DFT results

Ba2Zn4Ga3Sn (P-4m2) by DFT-r2SCAN → states at the Fermi level per eV per atom of its element (Ba 5d) 0.56, states at the Fermi level per eV per atom of its element (Zn 3d) 0.014, states at the Fermi level per eV per atom of its element (Ga 4s) 0.053, states at the Fermi level per eV per atom of its element (Ga 4p) 0.59, states at the Fermi level per eV per atom of its element (Sn 5s) 0.052, states at the Fermi level per eV per atom of its element (Sn 5p) 0.44